SrHg2F8 (#97) / r²SCAN / V/N: 16.6 Å³/atom
Rb3SmY2Se6 (#12) / r2SCAN+rVV10 / n-type DOS effective mass: 1.4 m₀ / effective density of states in the conduction band at room temperature: 4e+19 cm^-3 / splitting between the lowest and second-lowest conduction bands: 0.31 eV / effective mass of holes: 0.76 m₀ / hole density-of-states effective mass: 1.5 m₀ / N_V (300 K): 4.4e+19 cm^-3
K2RuBr2Cl4 (#69) / r2SCAN+rVV10 / energy above the hull (EAH): 3 meV per atom / E_coh: 3.26 eV per atom / density: 3.34 g/cm3
YTiP (Pnma) / r²SCAN / formation energy per atom: -1.19 eV per atom
C2/m Al2O3(100) on Pa-3 RuS2(100) / r2SCAN+rVV10 / separation work: 0.46 J/m2 / shortest film–substrate distance: 2.84 Å / interface dipole: 0.32 eV
Ba9Ge4O (#87) / r²SCAN / mean longitudinal optical phonon energy: 16 meV
chalcopyrite ZnGeP2 (I-42d) / rev-vdW-DF2 / formation energy per atom: -0.22 eV per atom; vs experiment: formation enthalpy -96.7 kJ/mol
Li3La2AlSn4 (#115) / r²SCAN / Sn 5s electron count per atom (filled states): 1.4 / tin 5s band centre (filled states only, Fermi level at zero): -7.48 eV / Sn 5p electron count per atom (filled states): 3.1 / tin 5p band centre (filled states only, Fermi level at zero): -2.29 eV
AgLaSn (#194), cell parameters taken from MgLaSn / OFR2 / theoretical energy band gap: 0.00 eV
BiCrTeO6 (P-31c) / r2SCAN+U / ab-plane hole mass: 5.2 m₀ / c-axis hole mass m_h,c: 3.6 m₀
TiTaSe4 (#10) / r2SCAN+rVV10 / density of states at the Fermi energy: 0.37 per eV per atom
BaCuP2O7(001) slab (#2), CuPO3-terminated, with O beneath / r²SCAN / surface energy: 0.79 J/m2
zinc-blende GaP (F-43m), Mg on Ga's site next to Zn on Ga's site / HSE (remark: shallow levels aren't counted) / highest thermodynamically stable charge state: -1 e / lowest stable q: -2 e
MgNi2RhN (P4/mmm) / r²SCAN / single-crystal elastic constant C11: 303 GPa / single-crystal elastic constant C12: 146 GPa / single-crystal elastic constant C13: 135 GPa / single-crystal elastic constant C33: 329 GPa / single-crystal elastic constant C44: 49.0 GPa / single-crystal elastic constant C66: 65.5 GPa
Cu3Ti (Fm-3m) / PET-OMat-S (machine-learned potential) / V/N: 13.0 Å³/atom
RaV(PO4)2 (#12) / r2SCAN+U / energy above the hull (EAH): 0.0 meV per atom / density: 4.61 g/cm3 / DFT+SOC formation energy: -2.793 eV per atom